Computed values

Task: estimate the r²SCAN result for RhHg2 (P4/mmm).
Answer: elastic stiffness C11 187 GPa, elastic stiffness C12 35.5 GPa, elastic stiffness C13 82.9 GPa, elastic stiffness C33 180 GPa, elastic stiffness C44 54.6 GPa and elastic stiffness C66 17.6 GPa

Q: What does r²SCAN give for tetragonal Y4As3S (I4/mmm)?
A: The real part of the dielectric function at 633 nm is 8.0 and the imaginary relative permittivity (2nk) at 633 nm is 5.0.

Q: What does r2SCAN shifted to the HSE06 gap give for monoclinic Li3RaP2 (C2/m)?
A: The long-wavelength refractive index is 2.76, the electronic dielectric constant is 7.61, the 589 nm refractive index is 3.09, the zero-frequency electronic birefringence Δn(0) is 0.148, the birefringence at a wavelength of 589 nm is 0.099 and the direct optical absorption onset E_onset at 1 μm⁻¹ is 1.68 eV.

Q: What does r²SCAN give for SrCa2Al9 (R-3m)?
A: The unscreened intraband plasma energy is 4.23 eV, the lowest plasmon energy is 13.37 eV, the plasmonic FOM (−Re ε/Im ε) at 633 nm is 0.50, the solar-weighted absorptance of an optically thick sample is 30 %, the visible light transmission (VLT) through a 10 nm film is 18 % and the bandwidth of hyperbolic dispersion is 0.00 eV.